2H-WSe2 (P63/mmc), electrons by PBEsol on HSE06 bands+SOC → drift mobility μd at T = 300 K 200 cm²/(V s), μw (300 K) 420 cm²/(V s), diffusion constant at 300 K 5.2 cm²/s, momentum relaxation time at 300 K 58 fs, percent of resistivity from LA and TA phonons (rounded to the nearest 5%) 25, m*_cond(300 K) 0.51 m0
LN-type ZnSnO3, electrons in the conduction band by PBEsol on HSE06 bands → a-axis drift mobility (300 K) 250 cm²/(V s), 300 K charge-carrier drift mobility parallel to the c-axis 220 cm²/(V s)
ordered GaAs0.75P0.25 (P-43m), valence-band holes by PBEsol on HSE06 bands+SOC → drift mobility μd at T = 300 K 410 cm²/(V s), μw (300 K) 200 cm²/(V s), diffusion constant at 300 K 11 cm²/s, momentum relaxation time at 300 K 94 fs, percent of resistivity from LA and TA phonons (rounded to the nearest 5%) 25, m*_cond(300 K) 0.41 m0
chalcopyrite CuGaS2, valence-band holes by PBEsol on HSE06 bands+SOC → drift mobility μd at T = 300 K 97 cm²/(V s), μw (300 K) 78 cm²/(V s), diffusion constant at 300 K 2.5 cm²/s, momentum relaxation time at 300 K 49 fs, percent of resistivity from LA and TA phonons (rounded to the nearest 5%) 5, m*_cond(300 K) 0.89 m0
zircon-type ZrSiO4, valence-band holes by PBEsol on HSE06 bands (remark: Along at least one direction, the mobility isn't converged) → a-axis drift mobility (300 K) 13 cm²/(V s), 300 K charge-carrier drift mobility parallel to the c-axis 3.9 cm²/(V s)